First-principles data

Q: What does Boltzmann equation in r2SCAN give for BaAgScTe3 in Pnma, No. 62 (temperature: 300)?
A: The r2SCAN BTE lattice thermal conductivity at room temperature, averaged over x, y and z is 1.02 W/m·K, the lowest directional κL at room temperature (r2SCAN, phonon BTE) is 0.67 W/m·K, the lattice thermal conductivity anisotropy ratio κ_max/κ_min at room temperature (BTE, r2SCAN) is 2.41, the mean relative phonon linewidth at room temperature (BTE, r2SCAN) is 4.30 % and the Wigner coherence term as a fraction of the total lattice thermal conductivity at room temperature (r2SCAN, Boltzmann transport) is 13.87 %.

Q: What does r2SCAN meta-GGA give for Y2PdAu3 in Pmm2?
A: The mass density is 11.2 g/cm³.

Q: What does MACE-MPA-0 (machine-learned potential) give for Ta2NbAsP2 in Amm2, No. 38 (-3% uniaxial strain along [001])?
A: The softest optical mode frequency at q = 0 (negative if unstable) is 95.04 1/cm.

Task: estimate the DFT-LDA result for gallium replacing aluminum (Ga(Al)) in CaCu2Al2 in I4/mmm, No. 139 (1 in 10) (remark: doubtful: it includes the strain energy of another functional's geometry).
Answer: substitution energy E_sub -0.06 eV

Q: What does HSE06 with spin–orbit coupling give for hole-type charge carriers in Na2SO4-V (remark: The holes are so heavy that they may hop rather than move in bands, which the calculation assumes)?
A: The Seebeck coefficient at room temperature and a carrier concentration of 1e+18 cm⁻³ is 777 μV K⁻¹, the Seebeck coefficient at room temperature and a carrier concentration of 1e+19 cm⁻³ is 579 μV K⁻¹, the Seebeck coefficient at room temperature and a carrier concentration of 1e+20 cm⁻³ is 380 μV K⁻¹ and the Seebeck coefficient at room temperature and a carrier concentration of 1e+21 cm⁻³ is 182 μV K⁻¹.

Q: What does r2SCAN with spin–orbit coupling give for PbSnI4 in C2/m?
A: The valence-band spin-splitting energy is 0.00 meV, the valence-band spin-splitting coefficient α is 0.00 eV Å, the conduction-electron spin splitting is 0.00 meV and the spin-splitting parameter α of the conduction band is 0.00 eV Å.

Q: What does HSE06 hybrid DFT give for the (001) surface of cobaltite (CoAsS) (As-terminated, with Co beneath, from the bulk band edges)?
A: The surface ionization potential is 6.39 eV.

Q: What does r2SCAN+rVV10 give for CaSO4 in I-42m?
A: The enthalpy of formation is -2.43 eV atom⁻¹.
When CaSO4 (Cmcm) is measured, the formation enthalpy is -1432.7 kJ/mol (298 K).

Q: What does r2SCAN meta-GGA give for Mg2Ir5BeB2 in P4/mbm, No. 127?
A: The bulk modulus K is 239 GPa.

Task: estimate the r2SCAN meta-GGA result for ThNi in Pnma, No. 62.
Answer: hyperbolic bandwidth 0.00 eV and ⟨ε2^inter⟩ (800–2500 nm) 62

Q: What does r2SCAN meta-GGA give for Hf2ZrPd4Sb4 in I-42m, No. 121?
A: The bulk modulus K is 114 GPa.

Q: What does r2SCAN+U+rVV10 give for CdMnBr4 in P2/m, No. 10?
A: The total magnetic moment per atom is 0.00 μB per atom.

Task: estimate the HSE06 hybrid DFT result for magnesium replacing gallium adjacent to phosphorus replacing nitrogen (Mg(Ga)–P(N)) in GaN (remark: Mg_Ga–P_N can rearrange into a lower defect).
Answer: association energy (Fermi energy at mid-gap, positive = bound) -0.26 eV, association energy (Fermi energy at the conduction band edge, positive = bound) -0.26 eV and association energy (neutral pair from neutral constituents, positive = bound) 0.68 eV

Q: What does r2SCAN+U shifted to the HSE06 gap give for ErMnO3 in Pnma, No. 62?
A: The n(0) is 2.22, the high-frequency relative permittivity is 4.94, the index of refraction at 589 nm is 2.37, the long-wavelength birefringence is 0.138, the birefringence Δn at 589 nm is 0.226 and the direct optical absorption onset E_onset at 1 μm⁻¹ is 2.71 eV.

Q: What does r2SCAN+rVV10 with HSE06 band edges give for thallium on the selenium site (Tl(Se)) in Tl3BSe3 in P2_1/m, No. 11 (site 2e at 0.31 0.25 0.55, in the growth that favours it most) (remark: further charges may be stable)?
A: The formation energy at the VBM for charge state +3 is 0.95 eV, the formation energy at the VBM for charge state +2 is 1.48 eV, the formation energy at the VBM for charge state +1 is 1.87 eV and the formation energy at the VBM for charge state 0 is 3.01 eV.

Q: What does r2SCAN meta-GGA give for Hf4TeSe3 in C2, No. 5 (+0.8% biaxial strain in the (010) plane)?
A: The largest Se–ligand distance in the first coordination shell is 2.787 Å and the strain along the (010) plane normal is -0.712 %.

Task: estimate the r2SCAN meta-GGA result for GaCrO3 in C2/c, No. 15.
Answer: enthalpy of formation -2.25 eV atom⁻¹

Q: What does r2SCAN meta-GGA give for Hf7TiO16 in P-1 (at 600 K)?
A: The third- to second-order force ratio F3/F2 in percent at classical thermal displacements is 17 and the 4ph percentage of the scattering rate of heat-carrying modes is 9.

Task: estimate the r2SCAN with HSE06 band edges result for titanium replacing aluminum (Ti(Al)) in AlAs (in the growth that favours it most).
Answer: defect formation energy E^f for a mid-gap Fermi level 1.72 eV

Task: estimate the r2SCAN+rVV10 result for Mg4GeBiI in P-3m1, No. 164.
Answer: total magnetic moment per atom 0.00 μB per atom

Task: estimate the r2SCAN+rVV10 with HSE06 band edges result for barium replacing rubidium (Ba(Rb)) in RbDyS2 in R-3m, No. 166 (in the growth that favours it most).
Answer: defect formation energy E^f for a mid-gap Fermi level -0.86 eV

Q: What does r2SCAN meta-GGA give for SrPdZn2Si in Imm2?
A: The density of electronic states at εF is 0.42 per eV per atom.

Q: What does r2SCAN+U give for Ag2NiInF8 in P2/m, No. 10?
A: The mass density is 5.21 g/cm³.

Task: estimate the DD-RSH-CAM result for a vacant sulfur site (Va(S)) in Sb2S3 in C2/m, No. 12 (site 4i at 0.43 0 0.15) (remark: further charges may be stable).
Answer: trap level Et − Ev (2+/2-) 1.34 eV and trap depth Ec − Et (2+/2-) 0.50 eV